First-principles data

Q: What does r²SCAN+rVV10 give for ScGeSbS4 [R3m]?
A: The lowest optical-branch frequency at the BZ center (negative for an imaginary mode) is 38.91 cm⁻¹.

Task: estimate the revTPSS result for SnNi3Au3In3 [P3m1].
Answer: theoretical energy gap 0.00 eV